First-principles data

Hf2TiPt4Sb4 [I-42m], holes by r2SCAN with spin–orbit coupling (remark: The undoped crystal's own electrons and holes change the coefficient by 10 μV/K or more up to 10¹⁸ per cm³ at 900 K, and the second set's often at heavier doping and lower temperature too. Those values hang on the gap, and on giving electrons and holes the same relaxation time. HSE06 gives these bands a gap of 1.19 eV) -> Seebeck coefficient at 600 K and a carrier concentration of 1e+18 cm⁻³ 658 μV/K, Seebeck coefficient at 600 K and a carrier concentration of 1e+19 cm⁻³ 460 μV/K, Seebeck coefficient at 600 K and a carrier concentration of 1e+20 cm⁻³ 266 μV/K, Seebeck coefficient at 600 K and a carrier concentration of 1e+21 cm⁻³ 102 μV/K
ordered SrIn1.5Ga2.5 [P-4m2] by r2SCAN -> mean Sr Bader volume 20.8 Å³, mean In Bader volume 28.3 Å³, mean Ga Bader volume 23.0 Å³
Ta4C2AsP [P-6m2] by r2SCAN -> real permittivity ε′ at 633 nm 0.91, imaginary part of the dielectric constant at a wavelength of 633 nm 21
TiGeO4 [Cmmm], holes by HSE06 with spin–orbit coupling -> peak thermoelectric power factor per relaxation time at room temperature 5.5 ×10¹⁰ W/(m K² s), peak thermoelectric power factor per relaxation time at 600 K 15 ×10¹⁰ W/(m K² s), peak thermoelectric power factor per relaxation time at 900 K 28 ×10¹⁰ W/(m K² s)
intermetallic Ba2Zn4InGa3 [P-4m2] by r2SCAN -> colour parameter L* 78, a* (CIELAB colour) 1, CIE b* -1, C*_ab 2
NdHg(110) deposited on In4Sn3O12(100) by r2SCAN+rVV10 -> shortest interatomic distance across the interface 2.20 Å, interface dipole Δ -1.02 eV
Mn2FeIrP2 (manganese iron iridium phosphide) [Pmc2_1] by r2SCAN -> partial DOS of Mn 3d states at E_F per eV and Mn atom 0.56, partial DOS of Fe 3d states at E_F per eV and Fe atom 1.02, partial DOS of Ir 5d states at E_F per eV and Ir atom 0.45, partial DOS of P 3p states at E_F per eV and P atom 0.24
C5H8O3S [P-1] by r2SCAN+rVV10 -> energy above the hull (EAH) 195 meV atom⁻¹, cohesive energy 4.46 eV atom⁻¹, calculated density 1.61 g/cm3